Computed values

r2SCAN with independent particles and HSE06's gap, at long wavelengths run on GeSe2 [Fdd2], gap: HSE06, wavelength: 589, thickness: 500 finished: long-wavelength refractive index (IPA) = 2.57, static birefringence Δn (IPA) = 0.064 [lab value: GeSe2 (phase not stated): refractive index = 2.83 (at 589 nm, middle principal value)]
r2SCAN run on Ho2Tm2Co3 [R-3m] finished: ρ = 9.86 g/cm^3, ΔE vs. competing phases = 76 meV per atom, total DOS at the Fermi energy = 0.31 per eV per atom
r2SCAN run on Y2Ni3IrP4 [P-4m2] finished: n(Y 4d) per atom summed over filled states = 2.3, E_F-referenced center of mass of the occupied Y 4d partial DOS = -3.79 eV, n(Ni 3d) per atom summed over filled states = 8.8, E_F-referenced center of mass of the occupied Ni 3d partial DOS = -2.92 eV, n(Ir 5d) per atom summed over filled states = 7.9, E_F-referenced center of mass of the occupied Ir 5d partial DOS = -3.85 eV
r2SCAN+rVV10 run on K2CuVSe4 [Fddd] finished: B/G ratio = 2.14, v_l = 3.16 km s⁻¹, shear wave velocity = 1.70 km s⁻¹, average sound velocity = 1.89 km s⁻¹, Debye temperature = 189 K, lower limit of lattice thermal conductivity = 0.41 W/(m K)
r2SCAN shifted to the HSE06 gap run on Ca3GeSi2O9 [P-1] finished: direct optical absorption onset E_onset at 1 μm⁻¹ = 6.52 eV, computed offset of the absorption onset above the band gap = 0.27 eV, direct optical absorption onset E_onset at 10 μm⁻¹ = 7.33 eV, linear absorption coefficient (direct transitions, 589 nm) = 0.00 per μm, ideal solar cell efficiency η (thickness L = 0.5 μm, direct absorption) = 0.0 %
HSE06 run on FeRhCoGa [F-43m], (110) surface, 6.2 Å film (remark: doubtful: it includes the strain energy of another functional's geometry) finished: surface energy per unit area = 2.04 J/m^2
r2SCAN+rVV10 run on NaBaP [P-62m], for T = 300 K finished: κ_L,a = 2.0 W/(m K), LTC along the b-axis = 2.0 W/(m K), LTC along the c-axis = 2.8 W/(m K)
r2SCAN+SOC run on K3V2Cl9 [P63/mmc] finished: m_L(V) with spins along the c direction = -0.018 Bohr magnetons, V orbital magnetic moment (spin quantization axis along a) = -0.037 Bohr magnetons
r2SCAN+rVV10 run on Ba3CaU2S9 [P-3m1] finished: mean energy of the filled sulfur 3p states measured from the valence band edge = -2.11 eV
HSE06+D3 run on ZrSe2 [P-3m1] finished: average volume per atom = 23.8 A^3/atom
r2SCAN run on MgFePdPt [F-43m] finished: absolute local spin moment on Fe including SOC = 3.42 Bohr magnetons, absolute local spin moment on Pt including SOC = 0.24 Bohr magnetons, total spin magnetic moment with spin-orbit coupling = 3.69 μB per formula unit
r2SCAN run on MnPd15Sn4 [P4/mmm] finished: N(E_F) including spin-orbit coupling = 0.43 per eV per atom
r2SCAN run on NbVWMo3 [P21/m] finished: ε_1 at 633 nm = -2.0, Im(ε) at 633 nm = 28
r2SCAN with HSE06 band edges run on Ru/Ga2AsP(001) metal-semiconductor junction (remark: this method failed a lab check: a barrier's change between two contacts on one III–V crystal; this method failed a lab check: a barrier's change between two nitrides or other such compounds on Si or Ge) finished: Schottky barrier height for electrons = 0.97 eV
r2SCAN+U run on Cu3CrF8 [C2] (remark: has imaginary modes) finished: most imaginary phonon frequency = -65 1/cm
r2SCAN+rVV10 run on melt-quenched amorphous La14.7Hf12.9Ti8.2O64.2 (remark: a learned potential made the glass) finished: mass density = 6.833 g/cm^3, E = 108.509 GPa, mean number of nearest neighbours around a cation = 6.428, average bond length = 2.260 Å, formation energy per atom = -3.685 eV/atom
r2SCAN+rVV10 with HSE06 band edges run on VNi3(101)/CaGeN2(110) Schottky contact (remark: this method failed a lab check: a barrier's change between two metals on one substrate) finished: Schottky barrier height for electrons = 1.39 eV, Schottky barrier height for holes = 2.62 eV
r2SCAN+rVV10 run on CdZn3Se4 [Amm2] finished: shortest Zn–Se distance = 2.43 Å, shortest Cd–Se distance = 2.59 Å
r2SCAN run on Ra2PrNbO6 [C2/m] (remark: 4f levels left out) finished: computed bandgap = 3.45 eV
PET-OMat-S (machine-learned potential) run on MgZr3N4 [Pm-3m] finished: speed of sound (longitudinal, polycrystalline) = 8.349 km s⁻¹, speed of sound (shear waves, polycrystal) = 5.041 km s⁻¹, θ_D from elastic constants = 729.3 K
optB86b-vdW run on CaWO4 [I41/a] finished: bulk elastic modulus = 82 GPa [lab value: bulk modulus = 80.54 GPa (tetragonal, 293 K, Hill average of measured adiabatic single-crystal elastic constants)]
r2SCAN+D3(BJ) run on HfTiS3Se [Cm] finished: lowest zone-center optical phonon frequency (negative if imaginary) = 27.31 1/cm
r2SCAN+rVV10 run on C16H18ClNO3 [P21] finished: n(N 2p) per atom summed over filled states = 4.0, mean energy of the filled nitrogen 2p states measured from the valence band edge = -6.97 eV, n(Cl 3p) per atom summed over filled states = 5.1, mean energy of the filled chlorine 3p states measured from the valence band edge = -2.79 eV
r2SCAN run on AgPdSn2F11 [C2/m] finished: largest on-site spin moment (sphere-integrated) = 1.45 Bohr magnetons
r2SCAN+rVV10 shifted to the HSE06 gap run on TiVAt6 [P-31m] finished: computed offset of the absorption onset above the band gap = 0.12 eV, direct optical absorption onset E_onset at 10 μm⁻¹ = 1.32 eV, linear absorption coefficient (direct transitions, 589 nm) = 14 per μm, ideal solar cell efficiency η (thickness L = 0.5 μm, direct absorption) = 29.4 %
r2SCAN, intrinsic part, bands filled at 300 K run on La2BiTe3 [P-4m2] finished: intrinsic spin Hall conductivity calculated with r²SCAN = -156 ħ/e S/cm, SHC for spin along the spin-current direction (r2SCAN) = 261 ħ/e S/cm
r2SCAN+rVV10 run on 1T-VSeS finished: V local moment = 1.12 Bohr magnetons, Se local moment = -0.15 Bohr magnetons, S local moment = -0.08 Bohr magnetons
r2SCAN run on Mg5Pd2Pt4Hg [P4/mmm] finished: ρ = 11.53 g/cm^3, ΔE vs. competing phases = 15 meV per atom, cohesive energy = 4.10 eV/atom, total DOS at the Fermi energy = 0.20 per eV per atom
DD-RSH-CAM run on MgBeO2 [Pna21], O vacancy, crystallographic site 4a located at 0.11, 0.15, 0.43 (remark: further charges may be stable) finished: double donor level (2+/1+) above E_v = 4.79 eV, double donor level (2+/1+) below E_c = 3.90 eV, donor level (1+/0) above E_v = 5.65 eV, donor level (1+/0) below E_c = 3.05 eV
r2SCAN+SOC run on Na3RuH7 [P42/mnm], holes (remark: The holes are so heavy that they may hop rather than move in bands, which the calculation assumes) finished: Seebeck coefficient at 300 K and a carrier concentration of 1e+18 cm⁻³ = 838 μV/K, Seebeck coefficient at 300 K and a carrier concentration of 1e+19 cm⁻³ = 640 μV/K, Seebeck coefficient at 300 K and a carrier concentration of 1e+20 cm⁻³ = 441 μV/K, Seebeck coefficient at 300 K and a carrier concentration of 1e+21 cm⁻³ = 242 μV/K
r2SCAN+U run on Sr4CrTa3O12 [Im-3m] finished: average net Bader charge per Sr atom = 1.63 e, average net Bader charge per Cr atom = 1.85 e, average net Bader charge per Ta atom = 2.74 e, average net Bader charge per O atom = -1.38 e
r2SCAN+rVV10 run on Pt(111) deposited on GeO2(101) (rutile structure) finished: equilibrium interface separation d_eq = 1.88 Å